First-principles data

Compound  Space group  Case  Method  Directionally averaged isotopically pure lattice thermal conductivity κ_lat at 300 K from the Boltzmann transport equation with the PBEsol functional [W m⁻¹ K⁻¹]  Four-phonon scattering fraction for heat-carrying phonons at 300 K (BTE, PBEsol) [%]  PBEsol BTE phonon MFP at 50% thermal conductivity accumulation at 300 K [nm]
rhombohedral Li2Tm3PS4  R3m  temperature: 300  DFT (PBEsol)  5.95  10  33.5